Computed values

formula  symmetry  theory  result
Ba3Au2Zn2  Immm, No. 71  r²SCAN  distance to the convex hull 16 meV atom⁻¹; cohesive energy of the solid 2.81 eV atom⁻¹; electronic density of states at the Fermi level N(E_F) 0.67 per eV per atom; unenhanced Sommerfeld coefficient γ 11.13 mJ/(mol K²); mass per unit volume 7.04 g cm⁻³; E_form (SOC) -0.540 eV atom⁻¹
Ca5Cu  Pmma, No. 51  r²SCAN  distance to the convex hull 49 meV atom⁻¹; cohesive energy of the solid 2.38 eV atom⁻¹; electronic density of states at the Fermi level N(E_F) 0.80 per eV per atom; unenhanced Sommerfeld coefficient γ 11.34 mJ/(mol K²); mass per unit volume 2.02 g cm⁻³
Y2CrN3  Immm, No. 71  r²SCAN  distance to the convex hull 136 meV atom⁻¹; cohesive energy of the solid 5.81 eV atom⁻¹; electronic density of states at the Fermi level N(E_F) 0.17 per eV per atom; unenhanced Sommerfeld coefficient γ 2.46 mJ/(mol K²); mass per unit volume 5.81 g cm⁻³
La3Ni4Si4  Immm, No. 71  r²SCAN  distance to the convex hull 11 meV atom⁻¹; cohesive energy of the solid 5.22 eV atom⁻¹; electronic density of states at the Fermi level N(E_F) 0.79 per eV per atom; unenhanced Sommerfeld coefficient γ 20.4 mJ/(mol K²); mass per unit volume 6.24 g cm⁻³